Ca2SnO4 (Imma), Ca on Sn's site, in the growth that favours it most | r²SCAN with HSE06 band edges (remark: further charges may be stable) | defect formation enthalpy with the Fermi energy at midgap: 1.84 eV
Ba1 In1 Sr3 (#14) | r2SCAN | Ba-site Vzz: -2.83 ×10²¹ V/m² | ηQ(Ba): 0.77 | magnitude of CQ(Ba): 16.1 MHz | highest-frequency Ba NQR line: 8.81 MHz | In-site Vzz: 3.14 ×10²¹ V/m² | ηQ(In): 0.51
Cu1 Ni1 Se4 (#12) | r2SCAN | net magnetization: 0.00 μB/atom
Au1 Ge1 Mn2 (#123) | r²SCAN+rVV10 | density of states within about 0.2 eV of the Fermi energy: 0.366 states/eV per atom | avg. Fermi velocity vF: 6.369 10⁵ m/s | spin polarization P close to the Fermi level: -18.38 % | maximum local spin moment: 4.140 μ_B
Br2 Sr2 Te1 (#166), +1.5% uniaxial strain along [0001] | r²SCAN+D3(BJ) (remark: without LO-TO splitting) | highest optical phonon frequency at Γ: 162 cm^-1
C12H14I2N2O8 (#2) | r²SCAN+rVV10 | mh* (10° from b): 9.9 m_e | hole effective mass at 15° from [10−1]: 17 m_e | hole effective mass at 29° from [101]: 24 m_e
Cu4 Sb2 Sr1 (#166) | r2SCAN | mean Bader charge on strontium atoms: 1.36 e | mean Bader charge on copper atoms: 0.01 e | mean Bader charge on antimony atoms: -0.71 e
O5 Sb1 V1 (#129) | rVV10 (remark: doubtful: it relaxed to a cell whose proportions differ from the given one's by over 8%; without LO-TO splitting) | highest optical phonon frequency at Γ: 929 cm^-1
Pb3 S1 Se1 Te1 (#63) | HSE06 | heat of formation: -0.50 eV/atom
CrMoSe2S2 (P-6m2) | r²SCAN+rVV10 | F_vib including zero-point energy at 50 K: 45 meV/atom | F_vib including zero-point energy at 100 K: 43 meV/atom | F_vib including zero-point energy at 200 K: 30 meV/atom | F_vib including zero-point energy at 298 K: 8 meV/atom | F_vib including zero-point energy at 600 K: -100 meV/atom | F_vib including zero-point energy at 1000 K: -302 meV/atom
B2 ScIr (#221), (110) face, 9.0 Å film | r2SCAN | surface formation energy: 2.00 J/m^2
Au3 Ca1 Sb2 (#71) | r2SCAN | heat of formation: -0.40 eV/atom
HfOsBe4 (F-43m) | r²SCAN + SOC | spin splitting ΔEVB: 36 meV | k-linear spin-splitting coefficient of the valence band: 0.18 eV Å | conduction band spin-splitting energy: 66 meV
Al1 Cu1 Pt1 Sc1 (#216) | r²SCAN+D3(BJ)-ATM | volume: 15.2 A^3/atom
In1 Mg1 Y2 (#123) | r2SCAN | volume-normalized absorption cross section of a small nanosphere in water (400–700 nm): 17 μm²/μm³ | volume-normalized absorption cross section of a small nanosphere in water (700–1350 nm): 4.3 μm²/μm³
Na3Os2Sb5 (P-1) | r2SCAN | volume: 25.1 A^3/atom
SrAgAs (P63/mmc) | r2SCAN | energy above the convex hull: 0.0 meV/atom | atomization energy per atom: 3.43 eV/atom | ρ_calc: 6.01 g/cm³
HfZrFe4 (F-43m), (100) surface | r2SCAN | surface formation energy: 2.62 J/m^2
Sr2TiO3F2 (P4/nmm), at 300 K | r2SCAN | lattice component of thermal conductivity (κl): 3.4 W/mK | isotopically pure lattice thermal conductivity: 3.4 W/mK | κ_lat (grain size 100 nm): 2.8 W/mK | lattice component of thermal diffusivity: 1.4 mm²/s | volumetric heat capacity at constant volume: 2.45 MJ/(m³ K) | heat-capacity-weighted anharmonic linewidth (% of frequency): 4.4
Ag3 Mg2 O6 Pt1 (#12) | r2SCAN | root mean square displacement (RMSD) of Ag along the crystallographic a axis at 298 K: 0.103 Å | r.m.s. amplitude of vibration of silver parallel to the b axis at 298 K: 0.103 Å | √⟨u_c²⟩ of Ag at 298 K: 0.070 Å | root mean square displacement (RMSD) of Mg along the crystallographic a axis at 298 K: 0.075 Å | r.m.s. amplitude of vibration of magnesium parallel to the b axis at 298 K: 0.074 Å | √⟨u_c²⟩ of Mg at 298 K: 0.082 Å
YSc2MgO (P4/mmm) | r2SCAN | Y-site Vzz: -0.67 ×10²¹ V/m² | ηQ(Y): 0.00 | Sc-site Vzz: -1.42 ×10²¹ V/m² | ηQ(Sc): 0.13 | magnitude of CQ(Sc): 7.58 MHz | highest-frequency Sc NQR line: 1.62 MHz
As1 Cu6 N1 (#225) | BLYP | volume: 19.5 A^3/atom
Mg1 O6 Pd3 (#65) | r2SCAN | second-order elastic constant C11: 333 GPa | second-order elastic constant C12: 137 GPa | second-order elastic constant C13: 115 GPa | second-order elastic constant C22: 347 GPa | second-order elastic constant C23: 131 GPa | second-order elastic constant C33: 310 GPa
Al1 Mg1 O5 P1 (#14), conduction electrons | r²SCAN + SOC | Seebeck coefficient at 900 K and a carrier concentration of 1e+18 cm⁻³: -545 μV/K | Seebeck coefficient at 900 K and a carrier concentration of 1e+19 cm⁻³: -348 μV/K | Seebeck coefficient at 900 K and a carrier concentration of 1e+20 cm⁻³: -165 μV/K